HSE12s gives the Ti-Nb-V compound TiNb2V (No. 216) a unit cell volume of 262.1 Å³ and a number of formula units Z of 4.

PET-OMAD-S (machine-learned potential) gives Al2 N1 P1 (No. 156) a unit cell volume of 59.85 Å³ and a number of atoms in the cell of 4.

r2SCAN+rVV10 gives PbTaS2 (lead tantalum sulfide) (No. 194) a unit cell volume (8 atoms) of 172.4 Å³.

PBEsol predicts that Y3BiMo4N12 (C2) has a unit cell volume (40 atoms) of 582.6 Å³ and a volume per atom of 14.57 Å³.

SOGGA11 predicts that Rb2PtF6 (rubidium hexafluoroplatinate(IV)) (No. 225) has a unit cell volume (Z = 4) of 851.5 Å³.

r²SCAN predicts that Pb2MgNb2O10 (lead magnesium niobium oxide) (No. 136) has a unit cell volume of 372.9 Å³ and a number of atoms in the cell of 30.

r²SCAN gives Fe4Co8Al3P (iron cobalt aluminum phosphide) (No. 123) a unit cell volume of 180.2 Å³, a number of formula units Z of 1 and a volume per atom of 11.26 Å³.

PET-OMat-S (machine-learned potential) predicts that CsRbSnI6 (cesium rubidium tin iodide) (No. 131) has a unit cell volume (18 atoms) of 858.7 Å³.

PET-OMAD-S (machine-learned potential) gives the Ti-Ir-Au-Cu compound TiIrAuCu (No. 47) a unit cell volume (Z = 1) of 56.87 Å³.

PET-OMat-S+D3(BJ) (machine-learned potential) predicts that S2 Se4 Sn3 (No. 164) has a unit cell volume of 221.7 Å³ and a number of atoms in the cell of 9.

PET-OMat-S (machine-learned potential) gives Mg3ZnO4 (magnesium zinc oxide) (No. 221) a unit cell volume of 78.33 Å³ and a number of formula units Z of 1.

r²SCAN predicts that CaSnO3 (calcium metastannate) (No. 161) has a unit cell volume (hexagonal axes, Z = 6) of 379.1 Å³.